Formula  Space group  Functional  Remark  Result
orthorhombic Al1 F1 Mn1 O5 Sr2  Pmmm  PBE  not the ground state  magnetic moment 3.01 μB/formula unit
tetragonal Ge1 Ho1 Ti1  P4/nmm  r²SCAN  -  total magnetic moment 5.29 μB/formula unit